Calculated properties

Q: What does DFT-r2SCAN give for SnSc₂O₅ [Cmcm]?
A: The volume of the conventional unit cell is 427.5 Å³ and the number of formula units Z is 4.